Computed values

[DFT-r2SCAN] Ca(O2)Br (C2/m): effective electron mass along c* = 1.3 m_0, effective mass of electrons along the crystallographic a axis = 17 m_0, electron m* (∥ b) = 21 m_0
[DFT-r2SCAN] Ca4SnSb (P4/mmm): single-crystal elastic constant C11 = 64.1 GPa, single-crystal elastic constant C12 = 26.7 GPa, single-crystal elastic constant C13 = 16.5 GPa, single-crystal elastic constant C33 = 72.8 GPa, single-crystal elastic constant C44 = 18.2 GPa, single-crystal elastic constant C66 = 28.7 GPa
[DFT-r2SCAN] YCuSe2 (P2/m): atomic volume = 23 Å3/atom
[DFT-HSE06] Ba2PrSbO6 (Fm-3m), p-type carriers: thermoelectric power (TEP) at 900 K with doping of 1e+18 per cubic centimetre = 863 uV/K, thermoelectric power (TEP) at 900 K with doping of 1e+19 per cubic centimetre = 665 uV/K, thermoelectric power (TEP) at 900 K with doping of 1e+20 per cubic centimetre = 467 uV/K, thermoelectric power (TEP) at 900 K with doping of 1e+21 per cubic centimetre = 269 uV/K
[DFT-r2SCAN] K2ScTiAs2O (Immm): formation enthalpy = -1.5 eV/atom
[DFT-HSE06] NaZrO(PO4) (C2/c): calculated bandgap energy = 5.9 eV
[DFT-r2SCAN] Ac3ScRh2O9 (P-3m1): m_h* (ab plane) = 3.6 m_0, hole effective mass along the c axis = 2.8 m_0
[r²SCAN+rVV10] P6_3/mmc Ti3SiC2(0001)/Cmcm BaPdS2(110) interface: shortest interatomic distance across the interface = 2.35 Å, interface dipole potential = 1.81 eV
[WC] Zr4PdAg3 (P4/mmm): mean density of states in a window of roughly ±0.2 eV centred on E_F = 1.019 states/eV per atom
[DFT-HSE06] CuAlxB1−xSe2 (x = 0.893) (I-42d), random solid solution: calculated bandgap energy = 2.3 eV
[DFT-r2SCAN] PtAuGa2 (C2/m): worst-axis ρ_0λ = 19.3 ×10⁻¹⁶ Ω m²
[r²SCAN+rVV10] HgTe (P42/mnm): formation enthalpy = -0.1 eV/atom; vs experiment: HgTe (F-43m): formation enthalpy = -7.6 kcal/mol, or -0.165 eV/atom (298 K)
[DFT-r2SCAN] GaZn2Ge (R3m), fixed GaAl2Ge cell: ρλ figure of merit for basal-plane transport = 9.217 10⁻¹⁶ Ω m², ρ_0λ along c = 6.330 10⁻¹⁶ Ω m²
[DFT-r2SCAN] wurtzite-stannite Cu2CdGeS4 (Pmn2_1): magnetic moment per atom = 0.0 μB per atom
[DFT-r2SCAN] Fe5Al8 (I-43m): maximum local magnetic moment = 2.39 Bohr magnetons, μ_0M = 0.00 T, magnitude of the spin polarization at the Fermi level = 0.00 %, E(lowest non-FM order) − E(FM) = -31.1 meV per magnetic atom
[DFT-r2SCAN] Ag3Au (Pmmm): density of states at the Fermi level with spin-orbit coupling = 0.27 per eV per atom